Calculated properties

At the DFT-LDA level, Mg4CBr4 (I4/mmm, tetragonal) shows a volume of the conventional unit cell (18 atoms) of 340.5 Å³.
At the DFT (PBEsol) level, Al3Cu (Pm-3m, cubic) shows a volume of the unit cell of 59.03 Å³ and a number of atoms in the cell of 4.
According to DFT (PBE), GaBa2Se4 (P21/c, monoclinic) has a volume of the conventional unit cell (Z = 8) of 1772 Å³.
At the DFT (PBE) level, ordered Sn0.25Si0.75 (P-4m2, tetragonal) shows a conventional cell volume of 95.57 Å³ and a number of atoms in the cell of 4.
According to PET-OMat-S (machine-learned potential), FeIr3Zn2 (Cmmm) has a cell volume V of 331.2 Å³ and a number of formula units Z of 4.
At the MACE-MPA-0 (machine-learned potential) level, ScNbO4 (scandium niobate) (I41/a, tetragonal) shows a volume of the unit cell (Z = 4) of 272.9 Å³ and a volume per atom of 11.37 Å³.
At the r2SCAN meta-GGA level, Cd3UO6 (R-3) shows a volume of the conventional unit cell (hexagonal axes) of 871.2 Å³ and a number of formula units Z of 6.
According to r²SCAN+D3(BJ), CuNaCl2 (P3m1, trigonal) has a volume of the conventional unit cell of 91.30 Å³ and a number of formula units Z of 1.
According to r2SCAN meta-GGA, NiCs3O4 (I-42m, tetragonal) has a unit cell volume of 364.0 Å³ and a number of atoms in the cell of 16.
According to r2SCAN meta-GGA, Sr2ZnNpO6 (C2/m) has a unit cell volume of 273.0 Å³, a number of atoms in the cell of 20 and a volume per atom of 13.65 Å³.
At the r2SCAN meta-GGA level, MgAl2SiN4 (P21) shows a unit-cell volume of 168.0 Å³ and a number of formula units Z of 2.
According to DFT-LDA, Cr5Ge3 (I4/mcm, tetragonal) has a conventional cell volume of 382.7 Å³, a number of atoms in the cell of 32 and a volume per atom of 11.96 Å³.